Simulation summary

r2SCAN+rVV10 predicts that triclinic C₁₈H₁₆CoN₁₄O₂ [P-1, triclinic] has a N_v at 300 K of 6.9e+20 per cm³, an energy offset ΔE to the next same-spin valence band of 0.01 eV and an energy separation between the spin-up and spin-down valence-band maxima of 0.34 eV. r2SCAN+rVV10 gives rhombohedral yttrium dichloride [R3m, rhombohedral] a N_v at 300 K of 6e+18 per cm³. r2SCAN+rVV10 predicts that monoclinic K₂MnCr₂Se₆ [C2/m, monoclinic] has a N_v at 300 K of 8.3e+19 per cm³, an energy offset ΔE to the next same-spin valence band of 0.00 eV and an energy separation between the spin-up and spin-down valence-band maxima of 0.14 eV. r2SCAN+U gives monoclinic Zr₃TiF₁₅ [C2/c, monoclinic] a N_v at 300 K of 1.4e+21 per cm³ and an energy offset ΔE to the next same-spin valence band of 0.00 eV.